Compound  Symmetry  System  Method  Remark  Result
BiN2F5  #71  mobile electrons  HSE06 + SOC  -  S (300 K, doping 1e+18 cm⁻³) -550 μV/K; S (300 K, doping 1e+19 cm⁻³) -353 μV/K; S (300 K, doping 1e+20 cm⁻³) -170 μV/K; S (300 K, doping 1e+21 cm⁻³) -54 μV/K
Zr3Sn2S8  #12  mobile electrons  HSE06 + SOC  -  S (300 K, doping 1e+18 cm⁻³) -443 μV/K; S (300 K, doping 1e+19 cm⁻³) -252 μV/K; S (300 K, doping 1e+20 cm⁻³) -109 μV/K; S (300 K, doping 1e+21 cm⁻³) -46 μV/K
Cu3VO4 (copper(I) vanadate)  #121  mobile holes (h⁺)  HSE06 + SOC  -  S (300 K, doping 1e+18 cm⁻³) 697 μV/K; S (300 K, doping 1e+19 cm⁻³) 499 μV/K; S (300 K, doping 1e+20 cm⁻³) 305 μV/K; S (300 K, doping 1e+21 cm⁻³) 135 μV/K
orthorhombic silver indium sulfide  -  mobile holes (h⁺)  HSE06 + SOC  -  S (300 K, doping 1e+18 cm⁻³) 531 μV/K; S (300 K, doping 1e+19 cm⁻³) 338 μV/K; S (300 K, doping 1e+20 cm⁻³) 179 μV/K; S (300 K, doping 1e+21 cm⁻³) 71 μV/K
MoTe2 (molybdenum ditelluride)  #187  mobile holes (h⁺)  HSE06 + SOC  -  S (300 K, doping 1e+18 cm⁻³) 533 μV/K; S (300 K, doping 1e+19 cm⁻³) 339 μV/K; S (300 K, doping 1e+20 cm⁻³) 166 μV/K; S (300 K, doping 1e+21 cm⁻³) 45 μV/K
CsPt2Se3  #166  mobile holes (h⁺)  HSE06 + SOC  -  S (300 K, doping 1e+18 cm⁻³) 625 μV/K; S (300 K, doping 1e+19 cm⁻³) 428 μV/K; S (300 K, doping 1e+20 cm⁻³) 236 μV/K; S (300 K, doping 1e+21 cm⁻³) 81 μV/K
LiTa3O8  #14  mobile holes (h⁺)  HSE06 + SOC  -  S (300 K, doping 1e+18 cm⁻³) 644 μV/K; S (300 K, doping 1e+19 cm⁻³) 446 μV/K; S (300 K, doping 1e+20 cm⁻³) 252 μV/K
AuInSe2  #121  mobile electrons  r2SCAN + SOC  -  S (300 K, doping 1e+18 cm⁻³) -383 μV/K; S (300 K, doping 1e+19 cm⁻³) -196 μV/K; S (300 K, doping 1e+20 cm⁻³) -80 μV/K; S (300 K, doping 1e+21 cm⁻³) -34 μV/K
CaRh2O4  #227  mobile holes (h⁺)  HSE06 + SOC  -  S (300 K, doping 1e+18 cm⁻³) 728 μV/K; S (300 K, doping 1e+19 cm⁻³) 530 μV/K; S (300 K, doping 1e+20 cm⁻³) 333 μV/K; S (300 K, doping 1e+21 cm⁻³) 147 μV/K
BaSrLaBiO6  #2  mobile electrons  r2SCAN + SOC  -  S (300 K, doping 1e+18 cm⁻³) -465 μV/K; S (300 K, doping 1e+19 cm⁻³) -275 μV/K; S (300 K, doping 1e+20 cm⁻³) -126 μV/K; S (300 K, doping 1e+21 cm⁻³) -41 μV/K
AgIn(SO4)2  #12  mobile electrons  HSE06 + SOC  -  S (300 K, doping 1e+18 cm⁻³) -404 μV/K; S (300 K, doping 1e+19 cm⁻³) -213 μV/K; S (300 K, doping 1e+20 cm⁻³) -69 μV/K
BaSr2Sb2  #164  mobile holes (h⁺)  r2SCAN + SOC  The undoped crystal's own electrons and holes change the coefficient by 10 μV/K or more up to 10¹⁸ per cm³ at 900 K, and the second set's often at heavier doping and lower temperature too. Those values hang on the gap, and on giving electrons and holes the same relaxation time. r2SCAN usually makes a gap too narrow. HSE06 gives these bands a gap of 1.58 eV  S (300 K, doping 1e+18 cm⁻³) 521 μV/K; S (300 K, doping 1e+19 cm⁻³) 325 μV/K; S (300 K, doping 1e+20 cm⁻³) 154 μV/K; S (300 K, doping 1e+21 cm⁻³) 83 μV/K
Li2AlO(BO3)  #14  mobile holes (h⁺)  HSE06 + SOC  The holes are so heavy that they may hop rather than move in bands, which the calculation assumes  S (300 K, doping 1e+18 cm⁻³) 786 μV/K; S (300 K, doping 1e+19 cm⁻³) 588 μV/K; S (300 K, doping 1e+20 cm⁻³) 390 μV/K; S (300 K, doping 1e+21 cm⁻³) 189 μV/K
SrPdF4  #140  mobile holes (h⁺)  HSE06 + SOC  The holes are so heavy that they may hop rather than move in bands, which the calculation assumes  S (300 K, doping 1e+18 cm⁻³) 802 μV/K; S (300 K, doping 1e+19 cm⁻³) 603 μV/K; S (300 K, doping 1e+20 cm⁻³) 405 μV/K; S (300 K, doping 1e+21 cm⁻³) 208 μV/K
wurtz-stannite AgCd2GaSe4  Pmn21  holes  HSE06 + SOC  -  S (300 K, doping 1e+18 cm⁻³) 461 μV/K; S (300 K, doping 1e+19 cm⁻³) 272 μV/K; S (300 K, doping 1e+20 cm⁻³) 126 μV/K; S (300 K, doping 1e+21 cm⁻³) 38 μV/K
Mg3Sn2O7  Cmc21  electrons  r2SCAN + SOC  -  S (300 K, doping 1e+18 cm⁻³) -350 μV/K; S (300 K, doping 1e+19 cm⁻³) -166 μV/K; S (300 K, doping 1e+20 cm⁻³) -47 μV/K
BaAg2SiTe3S  #8  mobile electrons  HSE06 + SOC  -  S (300 K, doping 1e+18 cm⁻³) -394 μV/K; S (300 K, doping 1e+19 cm⁻³) -206 μV/K; S (300 K, doping 1e+20 cm⁻³) -77 μV/K; S (300 K, doping 1e+21 cm⁻³) -26 μV/K
Al4CON2  I-42m  electrons  HSE06 + SOC  -  S (300 K, doping 1e+18 cm⁻³) -375 μV/K; S (300 K, doping 1e+19 cm⁻³) -187 μV/K; S (300 K, doping 1e+20 cm⁻³) -55 μV/K
Ru2HfSi  #225  mobile holes (h⁺)  r2SCAN + SOC  The undoped crystal's own electrons and holes change the coefficient by 10 μV/K or more up to 10¹⁹ per cm³ at 600 K and up to 10¹⁹ at 900 K, and the second set's often at heavier doping and lower temperature too. Those values hang on the gap, and on giving electrons and holes the same relaxation time. HSE06 gives these bands a gap of 0.80 eV  S (300 K, doping 1e+18 cm⁻³) 327 μV/K; S (300 K, doping 1e+19 cm⁻³) 158 μV/K; S (300 K, doping 1e+20 cm⁻³) 57 μV/K
Ga2GeO5  Pnnm  electrons  r2SCAN + SOC  -  S (300 K, doping 1e+18 cm⁻³) -346 μV/K; S (300 K, doping 1e+19 cm⁻³) -162 μV/K; S (300 K, doping 1e+20 cm⁻³) -45 μV/K
In2S3 (indium sulfide)  #44  mobile holes (h⁺)  r2SCAN + SOC  -  S (300 K, doping 1e+18 cm⁻³) 601 μV/K; S (300 K, doping 1e+19 cm⁻³) 403 μV/K; S (300 K, doping 1e+20 cm⁻³) 212 μV/K; S (300 K, doping 1e+21 cm⁻³) 53 μV/K
scheelite-type strontium molybdate  #88  mobile holes (h⁺)  HSE06 + SOC  -  S (300 K, doping 1e+18 cm⁻³) 733 μV/K; S (300 K, doping 1e+19 cm⁻³) 535 μV/K; S (300 K, doping 1e+20 cm⁻³) 339 μV/K; S (300 K, doping 1e+21 cm⁻³) 161 μV/K
CaZn2As2  P-3m1  holes  HSE06 + SOC  -  S (300 K, doping 1e+18 cm⁻³) 368 μV/K; S (300 K, doping 1e+19 cm⁻³) 197 μV/K; S (300 K, doping 1e+20 cm⁻³) 74 μV/K
BaSrO2  P4/mmm  holes  HSE06 + SOC  -  S (300 K, doping 1e+18 cm⁻³) 568 μV/K; S (300 K, doping 1e+19 cm⁻³) 372 μV/K; S (300 K, doping 1e+20 cm⁻³) 191 μV/K; S (300 K, doping 1e+21 cm⁻³) 73 μV/K
Cu2ZnGeTe3S  #8  mobile holes (h⁺)  HSE06 + SOC  -  S (300 K, doping 1e+18 cm⁻³) 377 μV/K; S (300 K, doping 1e+19 cm⁻³) 198 μV/K; S (300 K, doping 1e+20 cm⁻³) 80 μV/K; S (300 K, doping 1e+21 cm⁻³) 48 μV/K
BeP2 (beryllium diphosphide)  #92  mobile holes (h⁺)  r2SCAN + SOC  -  S (300 K, doping 1e+18 cm⁻³) 531 μV/K; S (300 K, doping 1e+19 cm⁻³) 334 μV/K; S (300 K, doping 1e+20 cm⁻³) 150 μV/K; S (300 K, doping 1e+21 cm⁻³) 47 μV/K
TlH2PO4  P21/c  electrons  r2SCAN + SOC  -  S (300 K, doping 1e+18 cm⁻³) -586 μV/K; S (300 K, doping 1e+19 cm⁻³) -388 μV/K; S (300 K, doping 1e+20 cm⁻³) -191 μV/K; S (300 K, doping 1e+21 cm⁻³) -38 μV/K
PbFCl-type lanthanum fluorosulfide  -  mobile electrons  HSE06 + SOC  -  S (300 K, doping 1e+18 cm⁻³) -395 μV/K; S (300 K, doping 1e+19 cm⁻³) -205 μV/K; S (300 K, doping 1e+20 cm⁻³) -64 μV/K
Ba5P2O2  #46  mobile electrons  HSE06 + SOC  -  S (300 K, doping 1e+18 cm⁻³) -361 μV/K; S (300 K, doping 1e+19 cm⁻³) -178 μV/K; S (300 K, doping 1e+20 cm⁻³) -66 μV/K; S (300 K, doping 1e+21 cm⁻³) -28 μV/K
A15 Ta3Sb  -  mobile electrons  r2SCAN + SOC  The undoped crystal's own electrons and holes change the coefficient by 10 μV/K or more up to 10²¹ per cm³ at 300 K, up to 10²¹ at 600 K and up to 10²¹ at 900 K, and the second set's often at heavier doping and lower temperature too. Those values, of which some even have their sign reversed, hang on the overlap, and on giving electrons and holes the same relaxation time. HSE06 gives these bands no gap  S (300 K, doping 1e+18 cm⁻³) 6 μV/K; S (300 K, doping 1e+19 cm⁻³) 5 μV/K; S (300 K, doping 1e+20 cm⁻³) 4 μV/K; S (300 K, doping 1e+21 cm⁻³) -12 μV/K
KCa4(BO3)3  #40  mobile holes (h⁺)  r2SCAN + SOC  The holes are so heavy that they may hop rather than move in bands, which the calculation assumes  S (300 K, doping 1e+18 cm⁻³) 680 μV/K; S (300 K, doping 1e+19 cm⁻³) 482 μV/K; S (300 K, doping 1e+20 cm⁻³) 286 μV/K; S (300 K, doping 1e+21 cm⁻³) 100 μV/K
beta-potassium bismuth sulfide  -  mobile holes (h⁺)  r2SCAN + SOC  The undoped crystal's own electrons and holes change the coefficient by 10 μV/K or more up to 10¹⁸ per cm³ at 900 K, and the second set's often at heavier doping and lower temperature too. Those values hang on the gap, and on giving electrons and holes the same relaxation time. r2SCAN usually makes a gap too narrow. HSE06 gives these bands a gap of 1.54 eV  S (300 K, doping 1e+18 cm⁻³) 795 μV/K; S (300 K, doping 1e+19 cm⁻³) 597 μV/K; S (300 K, doping 1e+20 cm⁻³) 399 μV/K; S (300 K, doping 1e+21 cm⁻³) 202 μV/K